[r²SCAN] Y2Co3Zn14 in R-3m: cell volume V (hexagonal axes) = 847.0 Å³, number of atoms in the cell = 57
[r²SCAN] intermetallic TiAlNb5Ru7 in Amm2: cell volume V = 427.5 Å³, number of formula units Z = 2
[r2SCAN+rVV10] Sr3AuN (strontium gold nitride) in Pm-3m: cell volume V (5 atoms) = 135.2 Å³
[PET-OMAD-S (machine-learned potential)] Cu6TiWSe8 (copper titanium tungsten selenide) in F-43m: cell volume V (64 atoms) = 1352 Å³
[r2SCAN+rVV10] TlAg2InSe4 (thallium silver indium selenide) in I-4: cell volume V = 450.6 Å³, number of atoms in the cell = 16
[r²SCAN] PbCdSn2Te4 (lead cadmium tin telluride) in I4/mmm: cell volume V = 509.3 Å³, number of atoms in the cell = 16
[r2SCAN+U] Lu2Mo4O15 (lutetium molybdenum oxide) in P-1: cell volume V (Z = 3) = 906.6 Å³, volume per atom = 14.39 Å³
[MACE-MPA-0 (machine-learned potential)] intermetallic CoRu in P3m1: cell volume V = 75.98 Å³, number of formula units Z = 3
[r²SCAN] V3PtB4 (vanadium platinum boride) in Pmmm: cell volume V = 75.20 Å³, number of formula units Z = 1, volume per atom = 9.400 Å³
[r²SCAN] TaCuSi2 (tantalum copper silicide) in P4/nmm: cell volume V = 111.0 Å³, number of atoms in the cell = 8, volume per atom = 13.87 Å³
[MACE-MPA-0 (machine-learned potential)] intermetallic TiCu5 in Cmmm: cell volume V (Z = 2) = 154.3 Å³
[r²SCAN] Hf2NiC (hafnium nickel carbide) in Cmcm: cell volume V = 230.1 Å³, number of formula units Z = 4
[GGA-PBE] VNbTe5 (vanadium niobium telluride) in Amm2: cell volume V = 491.5 Å³, number of formula units Z = 2
[PBE+D3(BJ)] GeC in P63/mmc: cell volume V (Z = 2) = 70.42 Å³
[GGA-PBE] K2ZnZrO4 (potassium zinc zirconium oxide) in F-43m: cell volume V = 717.6 Å³, number of formula units Z = 4
[HSE06+D3] Sb2Se2Te in R-3m: cell volume V (hexagonal axes, Z = 3) = 430.2 Å³
[PET-OMAD-S+D3(BJ) (machine-learned potential)] MoSeTe in R3m: cell volume V (hexagonal axes) = 184.6 Å³, number of formula units Z = 3
[r²SCAN] Si2Ge3 in R3m: cell volume V (hexagonal axes) = 647.9 Å³, number of atoms in the cell = 30
[r2SCAN+rVV10] GdAlF6 (gadolinium aluminum fluoride) in R-3: cell volume V (hexagonal axes, Z = 3) = 318.5 Å³
[r²SCAN] PbHg3S4 (lead mercury sulfide) in P-43m: cell volume V = 225.7 Å³, number of formula units Z = 1
[r²SCAN] Pb4Zn4S7Se in P3m1: cell volume V = 424.9 Å³, number of formula units Z = 1
[r²SCAN] ordered Ba0.5Sr0.5Y2O4 in Pmc2_1: cell volume V (28 atoms) = 423.4 Å³
[r²SCAN] ordered Cu2ZnGeS2Te0.5Se1.5 in P1: cell volume V = 330.8 Å³, number of atoms in the cell = 16, volume per atom = 20.68 Å³
[r2SCAN+U] MgMnSi2O6 in C2/c: cell volume V = 457.6 Å³, number of atoms in the cell = 40, volume per atom = 11.44 Å³